Computed values

[HSE06 hybrid DFT] strontium metatantalate (P4/mmm), +2% (001) biaxial strain: threshold energy for strong absorption (10 per micrometer) = 4.681 eV, reflectance (589 nm) = 12.30 %, RI at 589 nm = 2.080, imaginary refractive index (589 nm) = 0.000, RI at 193 nm = 2.247, imaginary refractive index (193 nm) = 1.074
[DFT (PBEsol)] B4BiAsSb2 (Amm2), -1.6% biaxial strain in the (001) plane: threshold energy for strong absorption (10 per micrometer) = 2.616 eV, reflectance (589 nm) = 36.64 %, RI at 589 nm = 4.065, imaginary refractive index (589 nm) = 0.083, RI at 193 nm = 1.580, imaginary refractive index (193 nm) = 3.292
[DFT (PBEsol)] chalcopyrite magnesium silicon diphosphide: threshold energy for strong absorption (10 per micrometer) = 2.643 eV, reflectance (589 nm) = 32.77 %, RI at 589 nm = 3.677, imaginary refractive index (589 nm) = 0.047, RI at 193 nm = 1.466, imaginary refractive index (193 nm) = 2.604
[TPSSh] SrH₂F₄ (Fddd): threshold energy for strong absorption (10 per micrometer) = 10.01 eV, reflectance (589 nm) = 2.518 %, RI at 589 nm = 1.377, imaginary refractive index (589 nm) = 0.000, RI at 193 nm = 1.433, imaginary refractive index (193 nm) = 0.000